Within r2SCAN, TiSi2O6 (Cc) is found to have a M$_{tot}$ per f.u. of 0.00 μB.

Au$_2$CoFe$_4$Pd (#139) was studied in r2SCAN (remark: another spin order may be lower), where its net moment per formula unit equals 14.00 μB.

Within HSE06, CoCu (Pm-3m) (remark: another spin order may be lower) is found to have a magnetic moment of 2.13 μB/formula unit.

N$_3$NaTi$_2$ (#63) was studied in r2SCAN, where its M$_{tot}$ per f.u. equals 0.00 μB.

H$_4$MoV$_3$ (#12) was studied in r2SCAN, where its magnetic moment equals 0.00 μB per formula unit.

Within r²SCAN+rVV10, Nb$_4$S$_2$Te$_2$W (#8) is found to have a total moment μ$_{tot}$ of 0.00 μB per formula unit.

MnNi2Cu (I-4m2) was studied in r2SCAN, where its total magnetic moment equals 0.27 μB per formula unit.

Cs2ZnF4 (I4/mmm) was studied in r2SCAN, where its magnetic moment equals 0.00 μB/formula unit.

AlMg$_6$O$_8$ (#225) was studied in r2SCAN, where its magnetic moment equals 0.99 μB per formula unit.

Within PBEsol, CoFe$_4$NiPd$_2$ (#123) (remark: another spin order may be lower) is found to have a magnetic moment per formula unit of 13.55 μB.

CoCu$_2$Ni (#25) was studied in LDA (remark: another spin order may be lower), where its magnetic moment equals 1.89 μB/formula unit.

Within PBEsol, MnSnW (#194) (remark: another spin order may be lower) is found to have a magnetic moment per formula unit of 2.11 μB.

Within r²SCAN+rVV10, CuNaTe (#216) is found to have a magnetic moment per formula unit of 0.00 μB.

AuRbTe (#63) was studied in r²SCAN+rVV10, where its magnetic moment equals 0.00 μB/formula unit.

Within r2SCAN, HgCdSeS (R3m) is found to have a magnetic moment per formula unit of 0.00 μB.

CaNaSb (#216) was studied in r²SCAN+rVV10, where its total spin moment equals 0.00 μB per formula unit.

LaP$_2$Sr$_2$ (#164) was studied in optB86b-vdW, where its net magnetic moment equals 0.00 μB/formula unit.

Within PBEsol, BaFe2PbO6 (P4/mmm) is found to have a total magnetic moment of 7.20 μB per formula unit.

Within r2SCAN, Co$_3$Cu (#187) (remark: another spin order may be lower) is found to have a magnetic moment of 5.35 μB per formula unit.

bismuth uranate (#14) was studied in r2SCAN, where its net moment per formula unit equals 0.00 μB.

S$_6$SeSn$_2$TaTeV (#156) was studied in HSE03 (remark: another spin order may be lower), where its total magnetic moment equals 1.51 μB/formula unit.

Fe$_2$InTi (#123) was studied in PBEsol, where its net magnetic moment equals 1.03 μB per formula unit.

SrMg2Ag4 (I4/mmm) was studied in r2SCAN, where its net moment equals 0.00 μB/formula unit.

Within r2SCAN, K2YCuSb2 (P-4m2) is found to have a total magnetic moment per formula unit of 0.00 μB.